DFT results

r2SCAN + SOC run on CdGeAsP (Cc, #9), holes (remark: The undoped crystal's own electrons and holes change the coefficient by 10 μV/K or more up to 10¹⁸ per cm³ at 900 K, and the second set's often at heavier doping and lower temperature too. Those values hang on the gap, and on giving electrons and holes the same relaxation time. r2SCAN usually makes a gap too narrow. HSE06 gives these bands a gap of 1.06 eV) finished: Seebeck coefficient at 900 K (doping 1e+18 per cm³) = 395 μV/K, Seebeck coefficient at 900 K (doping 1e+19 per cm³) = 425 μV/K, Seebeck coefficient at 900 K (doping 1e+20 per cm³) = 252 μV/K, Seebeck coefficient at 900 K (doping 1e+21 per cm³) = 118 μV/K
r2SCAN+rVV10 with HSE06 band edges run on cubic AlP(110) deposited on tetragonal Ga2AsP(100) [zincblende (110)], fit 3 (remark: this method missed its lab check) finished: valence offset (film less substrate) = -1.01 eV, conduction offset (film less substrate) = -0.50 eV
r2SCAN meta-GGA run on Ni7As2Te (I4/mmm, #139) finished: elastic constant (C11) = 250 GPa, elastic constant (C12) = 112 GPa, elastic constant (C13) = 144 GPa, elastic constant (C33) = 214 GPa, elastic constant (C44) = 68.3 GPa, elastic constant (C66) = -1.2 GPa
r2SCAN+rVV10 with HSE06 band edges run on PtOF2 (Pca21), F on O's site, in equilibrium with the phases into which the crystal would decompose finished: formation energy with Fermi level at valence band top (charge 0) = 1.20 eV, formation energy with Fermi level at valence band top (charge -1) = 3.53 eV
r2SCAN+rVV10 shifted to the HSE06 gap run on AuPS4 (P-1, #2) finished: theoretical onset above band gap = 0.50 eV, onset of direct absorption at 10 per μm = 2.92 eV, direct absorption at 589 nm = 0.00 per μm, efficiency of an ideal solar cell 0.5 μm thick by direct absorption = 11.3 %
r2SCAN with HSE06 band edges run on KHfS2F (P2_1/m, #11), v_Hf center, optimal growth conditions for forming the defect finished: formation energy with Fermi level at valence band top (charge -4) = 11.97 eV
HSE06 hybrid DFT run on Pb4HgBr8 (C2/m, #12) finished: theoretical band gap = 2.39 eV
r2SCAN+rVV10 run on CsHf2Br9 (P2/c, #13) finished: shear modulus = 8.1 GPa, Young's modulus = 20.3 GPa, Poisson ratio = 0.25, density = 5.06 g/cm³, hydrostatic bulk modulus = 13.2 GPa, universal anisotropy index = 0.34
r2SCAN meta-GGA run on Mo2CoB2 (P4/mbm) finished: volume = 10.3 Å³/atom
r2SCAN meta-GGA run on Cr4Ga (I4/m, #87) finished: lowest optical phonon at the zone centre (negative if imaginary) = 212.6 cm⁻¹
a dielectric-dependent hybrid + SOC run on SrHf0.5Ti0.5O3/LaScO3 on SrHf0.5Ti0.5O3(001) finished: hole barrier from the first layer into the second = -0.192 eV, theoretical first layer's gap = 4.728 eV, theoretical second layer's gap = 6.197 eV
r2SCAN meta-GGA run on Y3ScNi8 (R3m, #160) finished: field gradient Vzz (Sc) = -0.21 ×10²¹ V/m², field gradient's asymmetry (Sc) = 0.00, quadrupole coupling size (Sc) = 1.13 MHz, highest NQR line (Sc) = 0.243 MHz
DFT (PBEsol) run on AgCd2AlS4 (C2) finished: energy relative to the I-42m order = 6.172 meV/atom
DFT (PBEsol) run on TbAu3In2 (P63/mmc), wavelength: 633, thickness: 10 finished: least plasma energy over polarisations = 2.56 eV, ratio of the second-greatest to the greatest of the three principal plasma energies = 1, reflectance at 633 nm = 69 %, plasmonic quality −ε1/ε2 at 633 nm = 0.49, lightness L* = 87, redness a* = -1
r2SCAN+U+rVV10 run on RbK2TiCl6 (P1, #1) finished: energy above hull = 52 meV/atom, density = 2.30 g/cm³
HSE06 hybrid DFT run on LaSbS2Br2 (P21/c) finished: theoretical layer band gap = 3.37 eV
r2SCAN meta-GGA run on ordered Mg0.8Zn0.2Se (P2_1, #4) finished: density = 3.62 g/cm³, energy above competing phases = 8 meV/atom, cohesive energy = 3.44 eV/atom
HSE06 + SOC run on Sr5CaO6 (C2/m, #12), holes finished: highest power factor over relaxation time (300 K) = 39 ×10¹⁰ W/(m K² s), highest power factor over relaxation time (600 K) = 74 ×10¹⁰ W/(m K² s), highest power factor over relaxation time (900 K) = 85 ×10¹⁰ W/(m K² s)
r2SCAN meta-GGA run on Y4C2F (Imma, #74) finished: net magnetic moment = 0.00 μB/atom
r2SCAN+rVV10 run on Ga0.867Ru0.133Sb (F-43m), random alloy finished: formation energy = -0.08 eV/atom
r2SCAN+rVV10 shifted to the HSE06 gap run on LiBaTmCl6 (P-31c, #163) (remark: 4f levels left out) finished: onset of direct absorption at 1 per μm = 7.02 eV, theoretical onset above band gap = 0.10 eV, onset of direct absorption at 10 per μm = 7.20 eV, direct absorption at 589 nm = 0.00 per μm, efficiency of an ideal solar cell 0.5 μm thick by direct absorption = 0.0 %
r2SCAN meta-GGA run on Mg8Ni2In3 (Cmmm, #65) finished: absorption of a small sphere in water (400 to 700 nm) = 12 μm²/μm³, absorption of a small sphere in water (700 to 1350 nm) = 3.5 μm²/μm³
r2SCAN meta-GGA run on GdPtGe (Pnma, #62) finished: field gradient Vzz (Gd) = 1.65 ×10²¹ V/m², field gradient's asymmetry (Gd) = 0.61, quadrupole coupling size (Gd) = 50.6 MHz, highest NQR line (Gd) = 26.8 MHz, field gradient Vzz (Ge) = 6.74 ×10²¹ V/m², field gradient's asymmetry (Ge) = 0.11
r2SCAN meta-GGA run on B4PAsSb2 (Pmm2) (remark: without LO-TO splitting) finished: highest zone-center phonon frequency = 706 cm-1